DFT results

Formula; Space group; Theory; Result
MgBeSi2AsP3; P1; r2SCAN meta-GGA; "unit-cell volume 154.3 Å³; number of atoms in the cell 8"
GeBrF; Pnma; r²SCAN+rVV10; "unit-cell volume 270.2 Å³; number of formula units Z 4"
Na2Bi8Se13; C2/m; r²SCAN+rVV10; cell volume (46 atoms) 1321 Å³
IrCo2Cu2Al10; P4mm; RPBE; "cell volume 246.6 Å³; number of atoms in the cell 15"
Pb2Ge3Se5; R-3m; PET-MAD-S 1.6 (machine-learned potential); conventional cell volume (hexagonal axes, Z = 3) 757.8 Å³
Cs3Rb2AuSb2; R-3m; r²SCAN+D3(BJ)-ATM; "unit cell volume (hexagonal axes) 1017 Å³; number of atoms in the cell 24"
scandium disilicide (ScSi2); Cmcm; DFT (PBEsol); "unit cell volume (12 atoms) 194.7 Å³; volume per atom 16.22 Å³"
CoNi6Pd; P4/mmm; r2SCAN meta-GGA; volume of the unit cell (8 atoms) 89.36 Å³